[DFT (r2SCAN)] SrCaRuH₆ (F-43m, #216): net spin moment = 0.00 μB/atom
[DFT (r2SCAN)] Sr₂N₂Br (C2/c, #15): net spin moment = 0.00 μB/atom
[DFT (r2SCAN)] Hf₃Fe₂Co (P4/mmm, #123): net spin moment = 0.00 μB/atom
[DFT-PBEsol] Ti2CoPd5 (Cmcm): net spin moment = 0.09 μB/atom
[DFT (r2SCAN)] CsPdSe (C2/m, #12): net spin moment = 0.00 μB/atom
[DFT (r2SCAN)] Fe₄AlGe (F-43m, #216): net spin moment = 1.71 μB/atom
[DFT (r2SCAN)] SrY2IrO6 (P21/c): net spin moment = 0.00 μB/atom
[HLE17] monoclinic manganese metagermanate, opposite spins on successive (001) layers: net spin moment = 0.00 μB/atom
[r2SCAN+U] BiWO₄ (P2/c, #13): net spin moment = 0.00 μB/atom
[DFT (r2SCAN)] LiHo₂O₃ (Immm, #71) (remark: 4f moments left out): net spin moment = 0.00 μB/atom
[DFT (r2SCAN)] Rb₂GaPu₃O₁₂ (C2/m, #12): net spin moment = 0.17 μB/atom
[DFT (r2SCAN)] LiLa2US6 (P21/c): net spin moment = 0.00 μB/atom
[B3PW91] cubic perovskite thallium manganese trifluoride, uniaxially strained by +1% along [001]: net spin moment = 0.00 μB/atom
[hybrid DFT (HSE06)] Ag₁₆BiIn₇B₈S₃₂ (I-4, #82): net spin moment = 0.00 μB/atom
[optB88-vdW+SOC] Y₂MnNi₄P₃ (P-4m2, #115): net spin moment = 0.33 μB/atom
[DFT (r2SCAN)] Zr₇Co₂Rh₂ (Imm2, #44): net spin moment = 0.00 μB/atom